We ran DFT-HSE06 on β-Li3TaO4 in C2/c and found that its net moment per formula unit is 0.00 μB.
When Ba2HfIrO6 in Cmmm is calculated with DFT-r2SCAN, the net moment per formula unit is 0.00 μB.
We ran DFT-r2SCAN on CoPt4Ni4 in I4/mmm (remark: another spin order may be lower) and found that its net moment per formula unit is 6.83 μB.
We ran r²SCAN+rVV10 on Rb2CaPaSe4 in P2/m and found that its net moment per formula unit is 0.00 μB.